Calculated properties

r2SCAN gives hexagonal SnNb4C2P [#187] a Fermi-level density of states g(EF) in the presence of SOC of 0.43 per eV per atom.
r2SCAN predicts that a monoclinic Na3AlH2P2O9(1 0 0) slab [#12] (top layer a half layer of Na, then 2 O, from the bulk band edges) has a surface electron affinity χ of 0.95 eV.
r2SCAN+rVV10 gives Ruddlesden-Popper Ca3Ti2O7(100) deposited on orthorhombic Sb2S3(100) an ideal work of separation (W_sep) of 0.453 J/m2, a minimum distance across the interface d_min of 2.03 Å and an interfacial dipole of -1.82 eV.
r2SCAN gives an orthorhombic Au3YCa2(1 1 0) slab [#65] (top layer Au, then Ca, Au and Y) a vacuum work function of 3.40 eV.
r2SCAN+rVV10 shifted to the HSE06 gap predicts that orthorhombic In2K3As3 [#64] has a calculated excess of the optical onset over the energy gap of 0.15 eV, a direct absorption onset at α = 10 μm⁻¹ of 2.16 eV, an α at 589 nm (direct transitions only) of 9.6 per μm and an ideal solar conversion efficiency of a 0.5 micron thick PV cell without phonon-assisted absorption of 28.2 %.
r2SCAN+rVV10 gives a monoclinic C8H14N2O9Sr(1 1 0) slab [#15] (top layer a half layer of O, then HN, from the bulk band edges) a surface ionization potential (IP) of 6.73 eV.
r2SCAN+D3(BJ) gives trigonal H2Cd2O3 [#164] a cell volume per atom of 10.9 Å^3/atom.
PBEsol gives a tetragonal Cu3Pt2(1 1 0) slab [#84] (8.2 Å thick) a vacuum work function of 4.92 eV.